Calculated properties

Q: What does r²SCAN give for SrB12H12 in P31c (at a temperature of 600 K)?
A: The isochoric heat capacity per unit volume is 2.77 MJ/(m³ K).

Q: What does r²SCAN give for K2PdS2O8 in P-1 (at a temperature of 300 K)?
A: The isochoric heat capacity per unit volume is 1.71 MJ/(m³ K).

Q: What does r2SCAN+U give for Mo2FeCsO8 in P-3 (at a temperature of 300 K)?
A: The isochoric heat capacity per unit volume is 1.72 MJ/(m³ K).

Q: What does r²SCAN give for fluorapatite (Ca5P3O12F) (at a temperature of 300 K)?
A: The isochoric heat capacity per unit volume is 2.34 MJ/(m³ K).